Compound  Space group  Theory  Remark  Result
LiBiI4  P2/m  r2SCAN+D4  -  cell volume V (Z = 1) 229.6 Å³
Ga2WV3C2  P3m1  DFT (PBEsol)  -  unit cell volume (8 atoms) 95.67 Å³
ordered Ca0.5Sr0.5O  P4/mmm  PET-OMat-S (machine-learned potential)  -  cell volume V (4 atoms) 72.16 Å³
tetragonal LaC2  I4/mmm  DFT (r2SCAN)  -  cell volume (Z = 2) 102.8 Å³
GaPb2NaO4  I-42m  DFT (PBEsol)  -  cell volume 276.2 Å³; number of atoms in the cell 16
GaBaSi  P-6m2  rev-vdW-DF2  -  volume of the unit cell 79.47 Å³; number of atoms in the cell 3
OsSrH8  Ccce  DFT (PBE)  -  unit cell volume (Z = 4) 382.0 Å³; volume per atom 9.550 Å³
MnK3Cs3Cl8  R-3m  r2SCAN+U+rVV10  -  unit cell volume (hexagonal axes) 1601 Å³; number of atoms in the cell 45
Cu3Pt2Co2  R3m  DFT (PBEsol)  -  unit-cell volume (hexagonal axes, Z = 3) 261.7 Å³
ordered Sn0.5Ge0.5Te  Cm  DFT (PBE)  -  conventional cell volume (8 atoms) 252.2 Å³; volume per atom 31.53 Å³
CuInP2Se6  P31c  DFT (r2SCAN)  -  unit cell volume (20 atoms) 506.0 Å³
VCdAg2Te4  I-42m  TM  -  conventional cell volume (16 atoms) 494.5 Å³
Y4AsSb2Se  Cmmm  PET-OMat-S (machine-learned potential)  -  cell volume V 437.5 Å³; number of atoms in the cell 16
Hg3CdTe4  Amm2  PBEsol+D3  -  unit-cell volume 524.0 Å³; number of formula units Z 2
AlAuSr2  R3m  hybrid DFT (HSE06)  -  cell volume V (hexagonal axes) 435.7 Å³; number of atoms in the cell 12
GaNaSe2  Fdd2  r2SCAN+rVV10  -  conventional cell volume (32 atoms) 798.7 Å³
ordered Sn0.5Si0.5O2  P2_1/c  DFT (PBEsol)  -  cell volume V (12 atoms) 118.2 Å³
In5BP2As4  P4mm  GFN1-xTB (tight binding)  -  volume of the conventional unit cell 226.7 Å³; number of formula units Z 1; volume per atom 18.89 Å³
Ba2NaO  I4/mcm  DFT (PBEsol)  -  volume of the unit cell 677.1 Å³; number of atoms in the cell 16
In2Ga2N3Sb  Amm2  hybrid DFT (HSE06)  -  unit cell volume 278.2 Å³; number of atoms in the cell 16
wurtzite AlP  -  DFT (r2SCAN)  -  unit cell volume (Z = 2) 82.25 Å³; volume per atom 20.56 Å³
Mo3TaAs4  P-6m2  SevenNet-l3i5 (machine-learned potential)  -  unit-cell volume 134.4 Å³; number of atoms in the cell 8; volume per atom 16.80 Å³
Ga2CoIr2FeMn2  P-4m2  DFT (r2SCAN)  doubtful  volume of the conventional unit cell 106.1 Å³; number of atoms in the cell 8
Ti4AgAu5  Cmmm  DFT (r2SCAN)  doubtful: the cells may be in different spin or electronic states, so their differences needn't come from the stated change  unit cell volume 339.7 Å³; number of formula units Z 2
PtIn2  Fm-3m  DFT (r2SCAN)  -  volume of the unit cell (12 atoms) 262.9 Å³; volume per atom 21.91 Å³
CoCuAl2  Fm-3m  DFT (r2SCAN)  -  cell volume 192.9 Å³; number of atoms in the cell 16
Ga3MgTb  I-4m2  DFT (r2SCAN)  -  volume of the unit cell 196.8 Å³; number of formula units Z 2
Co2Na2Ge2O7  Ama2  PBE+U  -  cell volume V 722.8 Å³; number of formula units Z 4
MnAu  Pm-3m  DFT (LDA)  not the ground state  unit cell volume (Z = 1) 30.06 Å³; volume per atom 15.03 Å³
Sc2GeSi2  P4/mbm  MACE-MPA-0 (machine-learned potential)  -  cell volume V 179.7 Å³; number of formula units Z 2; volume per atom 17.97 Å³
B19 PdTi  -  DFT (LDA)  -  cell volume 58.61 Å³; number of formula units Z 2; volume per atom 14.65 Å³
Y4AgAuZn2  Pmm2  MACE-MPA-0 (machine-learned potential)  -  unit cell volume 187.6 Å³; number of formula units Z 1; volume per atom 23.45 Å³